DFT (r2SCAN) predicts that CuInUS3 in Cmcm has a cell volume V of 569.8 Å³ and a number of formula units Z of 4.
DFT (r2SCAN) gives monoclinic Ti$_{5}$N$_{2}$ in C2/c, no. 15 a unit cell volume of 367.4 Å³ and a number of atoms in the cell of 28.
r²SCAN+U gives cubic NaUF$_{6}$ in Fm$\bar{3}$m, no. 225 a cell volume V (Z = 4) of 661.8 Å³ and a volume per atom of 20.68 Å³.
optB88-vdW predicts that GeTi3O8 in C222 has a cell volume V of 276.0 Å³ and a number of formula units Z of 2.
DFT (r2SCAN) predicts that trigonal Zr$_{4}$Be$_{2}$Al$_{2}$C$_{7}$ in P$\bar{3}$m1, no. 164 has a cell volume V (15 atoms) of 176.5 Å³ and a volume per atom of 11.77 Å³.
mBEEF predicts that CaCuAl in P-62m has a conventional cell volume (9 atoms) of 182.0 Å³.
DFT (PBEsol) predicts that PrCoGe3 in I4mm has a unit-cell volume of 174.7 Å³, a number of formula units Z of 2 and a volume per atom of 17.47 Å³.
r²SCAN+rVV10 predicts that AgHfCl6 in C2/m has a volume of the conventional unit cell of 437.6 Å³ and a number of formula units Z of 2.
r²SCAN+SOC predicts that tetragonal CaLa$_{2}$InN in P4/mmm, no. 123 has a conventional cell volume (Z = 1) of 130.7 Å³.
HISS gives rhombohedral Ga$_{2}$Al$_{3}$PBi$_{4}$ in R3m, no. 160 a volume of the conventional unit cell (hexagonal axes, Z = 3) of 867.9 Å³ and a volume per atom of 28.93 Å³.
DFT (r2SCAN) gives SrPdF6 in R-3m a cell volume V (hexagonal axes, 24 atoms) of 313.9 Å³.
HSEsol predicts that tetragonal Bi$_{2}$O$_{2}$Se in I4/mmm, no. 139 has a cell volume V (Z = 2) of 178.5 Å³.
r²SCAN+U gives orthorhombic ZrO$_{2}$ in Pbcn, no. 60 a unit cell volume (Z = 4) of 149.3 Å³.
DFT (r2SCAN) predicts that tetragonal ZnGeN$_{2}$ in I$\bar{4}$2d, no. 122 has a cell volume of 181.1 Å³ and a number of formula units Z of 4.
DFT (r2SCAN) gives HfPdSb in P-62m a unit cell volume of 175.0 Å³, a number of atoms in the cell of 9 and a volume per atom of 19.44 Å³.
LAK predicts that Heusler HfPd2Al in Fm-3m has a volume of the unit cell (Z = 4) of 270.8 Å³ and a volume per atom of 16.92 Å³.
HSE06+D3 predicts that CdI2-type VBr$_{2}$ (remark: not the ground state) has a cell volume V of 79.74 Å³ and a number of atoms in the cell of 3.
SevenNet-l3i5 (machine-learned potential) gives tetragonal Mg$_{2}$SnO$_{4}$ in I$\bar{4}$2d, no. 122 a unit cell volume of 387.8 Å³ and a number of atoms in the cell of 28.
MACE-MPA-0 (machine-learned potential) predicts that orthorhombic Ge$_{3}$SnO$_{8}$ in Immm, no. 71 has a unit cell volume of 250.8 Å³, a number of formula units Z of 2 and a volume per atom of 10.45 Å³.
DFT-LDA gives orthorhombic InB$_{3}$N$_{2}$As$_{2}$ in Pmm2, no. 25 a unit cell volume of 111.0 Å³, a number of formula units Z of 1 and a volume per atom of 13.87 Å³.
DFT (r2SCAN) gives SrAl2SiO3N2 in P212121 a cell volume V (Z = 4) of 450.0 Å³.
DFT (PBEsol) predicts that HMnO2 in Pmn21 (remark: not the ground state) has a unit cell volume of 65.14 Å³ and a number of formula units Z of 2.
optB86b-vdW predicts that trigonal CdTc$_{2}$O$_{8}$ in P$\bar{3}$m1, no. 164 has a volume of the conventional unit cell of 171.6 Å³ and a number of formula units Z of 1.
DFT (PBEsol) predicts that tetragonal Co$_{2}$PdFe$_{9}$ in P4/mmm, no. 123 has a unit-cell volume of 137.8 Å³ and a number of formula units Z of 1.